Simulation summary

Bi$_4$As$_4$Se$_8$TeS$_3$ (#6) by MACE-MPA-0+D3(BJ) (machine-learned potential) => bulk modulus 21 GPa
Ba$_2$SrGa$_2$ (#164) by DFT (r2SCAN) => optical dielectric constant (real part, 633 nm) -6.1, imaginary part of the dielectric constant at a wavelength of 633 nm 13
CaRhSi (#129) by MACE-MPA-0 (machine-learned potential) => lowest zone-center optical phonon frequency (negative if imaginary) 133.7 cm⁻¹
rhombohedral RbLi2AcBr6 (R-3) by r2SCAN+rVV10 => V/N 36 Å^3/atom
Li$_5$Ti$_8$O$_{16}$ (#1) by r2SCAN, from the optical spectrum => Drude plasma frequency 1.78 eV
Cu$_3$Si(101) (#139), terminated by a half-occupied layer of Cu, with Si, Cu and Cu beneath by DFT (r2SCAN) => surface energy per unit area 1.6 J/m²
hexagonal TiB$_2$(0001) on top of cubic GaP(110) by r2SCAN+rVV10 => smallest cross-interface atomic separation 2.41 angstrom, interfacial dipole shift 0.301 eV
Hf$_3$Au$_4$ (#139) by DFT (r2SCAN) => G 66.4 GPa, Young's modulus (Y) 175 GPa, Poisson's coefficient ν 0.32, theoretical density 16.6 g/cc, bulk modulus of elasticity 161 GPa, A^U 1.1
YZrGa (#129) by DFT (r2SCAN) => principal EFG component V$_{zz}$ at the Ga site -0.93 ×10²¹ V/m², EFG asymmetry parameter η at the Ga site 0.00, modulus of the gallium nuclear quadrupole coupling e²Qq/h 3.84 MHz, highest NQR transition frequency for Ga 1.92 MHz
TiMn$_2$Co$_5$ (#139) by DFT (r2SCAN) => maximum ρλ over the transport axes 37.6 ×10⁻¹⁶ Ω m², transport spin polarisation 55 %
Y3Co2Si7 (Cmmm) by DFT (r2SCAN) => optical reflectivity R at 450 nm 52 %, optical reflectivity R at 550 nm 56 %, optical reflectivity R at 633 nm 54 %, optical reflectivity R at 650 nm 53 %
Ba$_2$V$_2$Te$_2$O$_{11}$(100) (#11), terminated by O (out of VO), with O, V (out of VO) and O beneath, from the bulk band edges by DFT (r2SCAN) => valence band maximum below the vacuum level 8.2 eV
Pd$_3$Ga (#140) by DFT (r2SCAN) => maximum ρλ over the transport axes 14.3 ×10⁻¹⁶ Ω m²
Fe$_6$AlGe (#166) by DFT (r2SCAN) => V/N 12 Å^3/atom
ScNbPd$_{14}$ (#123) by DFT (r2SCAN) => Sc 3d partial density of states at the Fermi level per eV per Sc atom 0.34, Nb 4d partial density of states at the Fermi level per eV per Nb atom 1.05, Pd 4d partial density of states at the Fermi level per eV per Pd atom 0.82
YbPSe$_4$ (#2) by r2SCAN+rVV10 => occupation n_5d per Yb atom 1.8, occupation n_4f per Yb atom 13.4, barycentre of the filled part of the Yb 4f band referenced to the Fermi energy -1.37 eV, occupation n_3p per P atom 2.9, occupation n_4p per Se atom 4.4, barycentre of the filled part of the Se 4p band referenced to the Fermi energy -2.31 eV